* TiNi (P4/nmm): EAM (force field) (remark: doubtful: it relaxed to a cell whose proportions differ from the given one's by over 8%) cell volume 57.04 Å³, number of formula units Z 2
* K2NaSc3Zr2O10 (Cm): r2SCAN+rVV10 cell volume 537.8 Å³, number of formula units Z 2, volume per atom 14.94 Å³
* Pb4CdS2Te3 (Cm): DFT (PBEsol) cell volume 581.6 Å³, number of formula units Z 2, volume per atom 29.08 Å³
* OsBe3 (I4/mmm): r2SCAN meta-GGA cell volume (Z = 2) 75.68 Å³, volume per atom 9.460 Å³